At the r²SCAN+D4 level, Pt2Te [P-3m1, no. 164] shows a unit cell volume (6 atoms) of 125.6 Å³.

At the r²SCAN-L level, Al5NiRu4 [P4/mmm, no. 123] shows a unit cell volume of 131.1 Å³ and a number of formula units Z of 1.

At the r²SCAN+rVV10 level, Bi2Cd2Mn3In2Ga2Te8 [Pmm2] shows a unit cell volume of 638.0 Å³ and a number of atoms in the cell of 19.

According to BLYP, TiWN2 [Pmm2] has a unit cell volume of 41.34 Å³ and a number of formula units Z of 1.

According to PBE, ThCoP [I41md] has a unit cell volume of 217.4 Å³ and a number of formula units Z of 4.

According to r2SCAN, Sr2SbBr [I41/amd] has a unit cell volume of 585.1 Å³ and a number of atoms in the cell of 16.

At the MACE-MPA-0 (machine-learned potential) level, C4OTi5 [Immm, no. 71] shows a unit cell volume (Z = 2) of 203.0 Å³ and a volume per atom of 10.15 Å³.

According to HSE06, MoPd2Pt12V [I4/mmm, no. 139] has a unit cell volume of 476.1 Å³ and a number of formula units Z of 2.

At the EAM (force field) level, Co3Fe4Ni [Cmmm, no. 65] shows a unit cell volume (16 atoms) of 182.5 Å³.

At the PET-MAD-S 1.6 (machine-learned potential) level, MoNb [Pm-3m, no. 221] shows a unit cell volume (Z = 1) of 33.71 Å³ and a volume per atom of 16.85 Å³.

According to WC, Ta2O5 (tantalum pentoxide) [Cmmm, no. 65] has a unit cell volume (14 atoms) of 192.9 Å³.

At the LAK level, NiPd2Sn [Fm-3m, no. 225] shows a unit cell volume of 256.1 Å³, a number of formula units Z of 4 and a volume per atom of 16.01 Å³.

According to r2SCAN, Ba4O16PdSn11 [Pm, no. 6] has a unit cell volume of 619.5 Å³ and a number of atoms in the cell of 32.

At the HSE06 level, SrLa2WO7 [P21/c] shows a unit cell volume of 627.0 Å³, a number of formula units Z of 4 and a volume per atom of 14.25 Å³.

At the r²SCAN+rVV10 level, Cs2Mg3SnAs4 [Cm] shows a unit cell volume of 595.0 Å³ and a number of atoms in the cell of 20.

At the HSE06 level, CdI3Na [R-3, no. 148] shows a unit cell volume (hexagonal axes) of 1116 Å³ and a number of atoms in the cell of 30.

At the PET-OMAD-S (machine-learned potential) level, BeMgSe4Zn2 [R3m, no. 160] shows a unit cell volume (hexagonal axes) of 524.6 Å³, a number of formula units Z of 3 and a volume per atom of 21.86 Å³.

At the r2SCAN level, MoN2Ti [P-6m2, no. 187] shows a unit cell volume of 38.84 Å³ and a number of formula units Z of 1.

At the MACE-MPA-0+D3(BJ) (machine-learned potential) level, Bi2Se6Sr3 [R-3m, no. 166] shows a unit cell volume (hexagonal axes) of 968.6 Å³ and a number of atoms in the cell of 33.

According to r²SCAN+rVV10, As2K3S8Y [C2/c, no. 15] has a unit cell volume (56 atoms) of 1494 Å³.

At the HSE06 level, MnNb2 [I4/mmm, no. 139] shows a unit cell volume (6 atoms) of 93.05 Å³.

According to PET-OMat-S (machine-learned potential), CaLa2Zn [P4/mmm, no. 123] has a unit cell volume of 135.1 Å³ and a number of atoms in the cell of 4.

At the r2SCAN level, BaCdIrZn6 [P3m1, no. 156] shows a unit cell volume of 168.2 Å³ and a number of atoms in the cell of 9.

According to r2SCAN, La6Mg23Te [Fm-3m, no. 225] has a unit cell volume (Z = 4) of 3173 Å³ and a volume per atom of 26.44 Å³.